Simulation summary

Q: What does r2SCAN+rVV10 give for Cr$_{2}$MoCo$_{5}$ intermetallic (No. 65)?
A: The unit cell volume is 174.1 Å³ and the number of atoms in the cell is 16.